With r2SCAN, we obtain for Ba2MnO3 in Pnma a unit-cell volume (Z = 4) of 420.5 Å³.

With rev-vdW-DF2, we obtain for Re₃WSe₃Te₅ in P3m1 a unit cell volume of 284.4 Å³ and a number of atoms in the cell of 12.

Calculations on ScHg₂NaO₄ in P2/m with r2SCAN yield a volume of the conventional unit cell of 118.2 Å³ and a number of formula units Z of 1.

Calculations on Zn₅Sc₆Si in Cmmm with MACE-MPA-0 (machine-learned potential) yield a cell volume V of 439.4 Å³, a number of formula units Z of 2 and a volume per atom of 18.31 Å³.